beta-Sr2SiO4 [P21/c], C on O's site, site 4e at 0.35 0.23 0.82 by r²SCAN with HSE06 band edges (remark: further charges may be stable) => trap level E_t − E_v (+2/+4) 2.01 eV, trap depth E_c − E_t (+2/+4) 4.33 eV, trap level E_t − E_v (0/+2) 2.43 eV, trap depth E_c − E_t (0/+2) 3.91 eV, trap level E_t − E_v (-1/0) 3.56 eV, trap depth E_c − E_t (-1/0) 2.77 eV
CaMg14CoO16 [P4/mmm, No. 123] by r²SCAN+U => spacing between the uppermost valence band and the next one of like spin 0.00 eV
K3La2AcTe6 [C2/m, No. 12] by r²SCAN + SOC => valence-band spin splitting 0.00 meV, linear spin-splitting coefficient for holes 0.00 eV Å, SOC-induced conduction-band spin splitting 0.00 meV, spin-splitting parameter α of the conduction band 0.00 eV Å
Zr2TiGe2 [P4/mbm] by r2SCAN => elastic stiffness constant C11 239 GPa, elastic stiffness constant C12 80.9 GPa, elastic stiffness constant C13 85.0 GPa, elastic stiffness constant C33 223 GPa, elastic stiffness constant C44 112 GPa, elastic stiffness constant C66 76.7 GPa
BaMg2In4Al [R-3m, No. 166] by r2SCAN => bandwidth of hyperbolic dispersion 0.00 eV, interband ε_2 averaged over 800–2500 nm 57
Sr5In2N4 [Cmce, No. 64] by r2SCAN => bulk modulus B 58 GPa
LaGaSe2 [P21, No. 4], at p = 2 GPa by HSE06 => wavenumber of the lowest-lying optical phonon at the Brillouin zone centre (negative if imaginary) 45.01 cm^-1
Fm-3m Au(111) on Fd-3m La2Hf2O7(110) by r²SCAN+rVV10 (remark: this method failed a lab check: work of separation) => work of separation W_sep 0.63 J/m2